Calculations on sodium silver iron chloride (Na4Ag2FeCl8) [I4/mmm] with r²SCAN+rVV10 yield a unit-cell volume (30 atoms) of 665.4 Å³. With DFT (r2SCAN), we obtain for Ba2SrCaC4O12 [Pm] a unit-cell volume of 279.6 Å³ and a number of formula units Z of 1. Calculations on Zr2CoNiBi2 intermetallic [P-4m2] with hybrid DFT (HSE06) yield a unit-cell volume (6 atoms) of 117.8 Å³. Calculations on YNbO3 [Pma2] with DFT (r2SCAN) yield a unit-cell volume of 254.4 Å³ and a number of atoms in the cell of 20. With DFT (r2SCAN), we obtain for CaPdPb intermetallic [P-62m] a unit-cell volume of 209.1 Å³ and a number of atoms in the cell of 9. With r²SCAN+rVV10, we obtain for sodium silver cadmium chloride (NaAgCd2Cl6) [C2/c] a unit-cell volume of 1031 Å³ and a number of atoms in the cell of 40. With DFT-PBEsol, we obtain for cadmium mercury oxide (Cd5HgO6) [C2/m] a unit-cell volume of 314.8 Å³, a number of formula units Z of 2 and a volume per atom of 13.11 Å³. Calculations on beta-oxygen (O) with r²SCAN+D3(BJ) (remark: doubtful) yield a unit-cell volume (hexagonal axes, 6 atoms) of 104.3 Å³. Calculations on α-MnAs [P63/mmc] with rVV10 yield a unit-cell volume of 65.52 Å³ and a number of atoms in the cell of 4. Calculations on potassium chromium bromide (KCrBr3) [P21/c] with DFT (r2SCAN) yield a unit-cell volume of 584.0 Å³ and a number of atoms in the cell of 20. Calculations on titanium vanadium carbide (Ti4V2C3) [P31m] with DFT (r2SCAN) yield a unit-cell volume (Z = 1) of 110.3 Å³. With DFT-PBEsol, we obtain for ruthenium palladium nickel silicide (RuPd2NiSi4) [Pm] a unit-cell volume (8 atoms) of 107.9 Å³. Calculations on CsPbBr2I [Amm2] with PET-MAD-S 1.6 (machine-learned potential) yield a unit-cell volume of 447.5 Å³ and a number of formula units Z of 2. Calculations on AlB5N6 [Amm2] with PBE+D3(BJ) yield a unit-cell volume of 235.9 Å³ and a number of formula units Z of 2. Calculations on LiBeN [Pmn21] with r²SCAN+rVV10 yield a unit-cell volume of 48.48 Å³ and a number of formula units Z of 2. With DFT (r2SCAN), we obtain for Fe6Co intermetallic [I4/mmm] a unit-cell volume (14 atoms) of 162.3 Å³.